Computed values

1. NiGaGe [R-3m]: r2SCAN mean Bader charge on nickel atoms -0.50 e, mean Bader charge on gallium atoms 0.38 e, mean Bader charge on germanium atoms 0.12 e
2. MgNNi₃ [Pm3̄m, No. 221]: r2SCAN mean Bader charge on magnesium atoms 1.59 e, mean Bader charge on nickel atoms -0.10 e, mean Bader charge on nitrogen atoms -1.27 e
3. BaPtSb₂ [Cmcm, No. 63]: r2SCAN+rVV10 mean Bader charge on barium atoms 1.30 e, mean Bader charge on platinum atoms -1.05 e, mean Bader charge on antimony atoms -0.12 e
4. Br₆GaNpRb₂ [P2₁/c, No. 14]: r2SCAN+U mean Bader charge on rubidium atoms 0.87 e, mean Bader charge on gallium atoms 0.70 e, mean Bader charge on neptunium atoms 1.98 e, mean Bader charge on bromine atoms -0.74 e
5. CaMgPt₂ [Pmmm, No. 47]: r2SCAN mean Bader charge on calcium atoms 1.35 e, mean Bader charge on magnesium atoms 1.63 e, mean Bader charge on platinum atoms -1.49 e
6. wadsleyite (magnesium orthosilicate) [Imma, No. 74]: r2SCAN mean Bader charge on magnesium atoms 1.76 e, mean Bader charge on silicon atoms 3.31 e, mean Bader charge on oxygen atoms -1.70 e
7. Mn₃Zn₁₀ [Fmm2, No. 42]: r2SCAN mean Bader charge on manganese atoms 0.29 e, mean Bader charge on zinc atoms -0.09 e
8. Ba₂MnSe₃ [Cmcm, No. 63]: r2SCAN+rVV10 mean Bader charge on barium atoms 1.45 e, mean Bader charge on manganese atoms 0.99 e, mean Bader charge on selenium atoms -1.30 e
9. Al₃Nb₂Rh [P6₃/mmc, No. 194]: r2SCAN mean Bader charge on niobium atoms 0.53 e, mean Bader charge on rhodium atoms -3.51 e, mean Bader charge on aluminum atoms 0.82 e
10. Pt5Ga3 [Pbam]: r2SCAN mean Bader charge on platinum atoms -0.56 e, mean Bader charge on gallium atoms 0.93 e
11. Gd₃NiSi₂ [Pnma, No. 62]: r2SCAN mean Bader charge on gadolinium atoms 1.38 e, mean Bader charge on nickel atoms -0.93 e, mean Bader charge on silicon atoms -1.61 e
12. Y2Ni5P3 [Cmc21]: r2SCAN mean Bader charge on yttrium atoms 1.74 e, mean Bader charge on nickel atoms -0.17 e, mean Bader charge on phosphorus atoms -0.87 e